CrV5(PO4)6 [P1, triclinic] by r2SCAN+U shifted to the HSE06 gap -> theoretical absorption edge offset above Eg 0.00 eV, photon energy at which the direct absorption coefficient reaches 10 μm⁻¹ 1.93 eV, ideal solar conversion efficiency of a 0.5 micron thick PV cell without phonon-assisted absorption 10.5 %